Mg₄ZnS₃Se₂ in #160, +1% biaxial strain in the (0001) plane, other dimensions held; vdW-DF-cx; calculated band gap: 2.23 eV
GaSI in #58; DFT-HSE06; calculated band gap: 1.92 eV
Ca₃Zn₂Ga in #164; DFT-r2SCAN; calculated band gap: 0.00 eV
Lu2TeO6 in P42/mnm; DFT-HSE06; calculated band gap: 4.61 eV
GdSeBr in #59; DFT-HSE06; calculated band gap: 3.27 eV
CoBO₃ in #167; DFT-r2SCAN; calculated band gap: 1.22 eV
Sr₄Rh₂ZrO₉ in #150; DFT-HSE06; calculated band gap: 3.87 eV
Mg₂LaTaO₆ in #148, +3% uniaxial strain along [11-20], other dimensions held; DFT-HSE06; calculated band gap: 5.69 eV
VMoAlGe3 in Cm; DFT-HSE06; calculated band gap: 0.00 eV
BiRhTe in #31; DFT-HSE06; calculated band gap: 0.00 eV
NaGaAsH in #186; DSH; calculated band gap: 2.57 eV
TaRu₂Ge(100) slab in #139, 4.1 Å film; r2SCAN+SOC; calculated band gap: 0.00 eV
Cs₃ScAs₂ in #72; DFT-HSE06; calculated band gap: 1.27 eV
V₃NiGa₄ in #31; DFT-r2SCAN; calculated band gap: 0.00 eV
Co₂PtPd in #129; DFT-HSE06; calculated band gap: 0.00 eV
Ga₇P₂Bi₂Sb₃ in #160; DFT (LDA); calculated band gap: 0.00 eV
CdInAlS4 in Imma; r2SCAN+rVV10; calculated band gap: 0.90 eV; vs measured: CdInAlS4 (hexagonal): band gap 3.2 eV
monoclinic gallium(II) telluride, +4.5% uniaxial strain along [010]; HSE06+D3(BJ); calculated band gap: 1.21 eV; vs measured: unstrained GaTe (C2/m): band gap 1.66 eV (298 K)
GaBiS in #12; r2SCAN+rVV10; calculated band gap: 0.28 eV
ZrIn₂Ga(100) slab in #139, 6.1 Å film; DFT-PBEsol; calculated band gap: 0.00 eV
K₂S₃ (dipotassium trisulfide) in #36, +2.4% uniaxial strain along [100], other dimensions held; DFT-PBEsol; calculated band gap: 1.24 eV
barite-type barium chromate(VI); DFT-r2SCAN; calculated band gap: 3.24 eV; vs measured: band gap 2.6 eV
ZnGa2SnN4 in Pna21; DFT-r2SCAN; calculated band gap: 1.22 eV
Co2PdBr6 in C2/c; r2SCAN+U+rVV10; calculated band gap: 0.86 eV